[r2SCAN + SOC] CrSiSe2F (P4/mmm): orbital contribution to the Cr magnetic moment with spins oriented along the c axis = -0.024 μ_B
[r2SCAN meta-GGA] Li3SbO4 (011) (P2/c): surface energy σ = 0.99 J/m^2
[r2SCAN meta-GGA] double perovskite Ba2ScTaO6 (Fm-3m): κ_lat along the a axis at 300 K from the phonon Boltzmann equation in r2SCAN = 7.55 W m⁻¹ K⁻¹, lattice thermal conductivity along the b axis at 300 K (BTE, r2SCAN) = 7.55 W m⁻¹ K⁻¹, r2SCAN BTE lattice thermal conductivity along c at 300 K = 7.55 W m⁻¹ K⁻¹, phonon mean-free-path at a normalised accumulated thermal conductivity of 0.5 at 300 K (Peierls–Boltzmann equation, r²SCAN) = 23.0 nm, average LTC at 300 K excluding isotope scattering, from r2SCAN Boltzmann transport calculations = 7.58 W m⁻¹ K⁻¹, relative weight of four-phonon processes in the scattering of heat-conducting phonons at 300 K (r2SCAN Boltzmann transport) = 7.9 %
[r2SCAN meta-GGA] KAgZnS2 (P2/c), lattice fixed to that of KAgCdS2: calculated band gap = 2.38 eV
[HSE06 hybrid DFT] La2N (P-3m1): density of states within about 0.2 eV of the Fermi energy = 0.600 states/eV per atom, average vF = 4.644 10⁵ m/s, elastic stiffness c11 = 104.5 GPa, elastic stiffness c12 = 42.35 GPa, elastic stiffness c13 = 14.30 GPa, elastic stiffness c33 = 72.27 GPa
[r2SCAN meta-GGA] Sc6Sn2N (Fm-3m): magnetic moment at the Sc site = 0.34 μ_B, magnetic moment at the Sn site = -0.08 μ_B, magnetic moment at the N site = -0.06 μ_B
[r2SCAN meta-GGA] DyTiO3Cl (C2/m), temperature: 600 K: median mean free path of heat-carrying phonons = 8.3 nm, median group velocity of heat-carrying phonons = 2.6 km s⁻¹, median τph (heat carriers) = 3.2 ps
[r2SCAN meta-GGA] Mg2Pd3Cu (P-3m1): interband ε2 at 3 eV = 8.4, interband ε2 at 5 eV = 5.1
[r2SCAN meta-GGA] CdGeO3 ilmenite (R-3), Cd and Ge on each other's sites, charge: 0: defect formation energy E_form of a closely spaced antisite pair = 3.05 eV
[r2SCAN meta-GGA] Rb4CoH6 (Im-3m): EFG asymmetry parameter η at the H site = 0.00, magnitude of the H quadrupole coupling constant = 0.064 MHz, highest NQR transition frequency for H = 0.048 MHz
[r2SCAN+rVV10] Au2SnO4 (Pc): magnetic moment = 0.00 μB per atom
[rVV10] BiSbAlS4Br (Cm), ε_biax = -2.4% in the (001) plane: lowest zone-center optical phonon frequency (negative if imaginary) = 53.19 1/cm
[r2SCAN meta-GGA] MgRhGe (I4/mmm): unscreened Drude plasma energy = 4.63 eV, unscreened plasma energy (minimum over polarisation directions) = 3.97 eV, lowest plasmon energy = 16.65 eV, solar absorptance αs (opaque) = 48 %, fraction of daylight transmitted by a 10-nm-thick film = 29 %, hyperbolic window width = 0.00 eV
[r2SCAN meta-GGA] La3GaO6 (Cmc21) (remark: signs depend on the cell's orientation): ionic contribution to the electro-optic coefficient r51 = -1.37 pm/V, ionic contribution to the electro-optic coefficient r13 = -1.24 pm/V, ionic contribution to the electro-optic coefficient r23 = -1.34 pm/V, ionic contribution to the electro-optic coefficient r33 = 1.02 pm/V, ionic contribution to the electro-optic coefficient r42 = -0.59 pm/V
[HSE06 hybrid DFT] Sn9Te8 (P4/m): calculated band gap = 0.00 eV
[r2SCAN meta-GGA] Ni2CuAl5 (P2), on the lattice of Ni2AgAl5: calculated band gap = 0.00 eV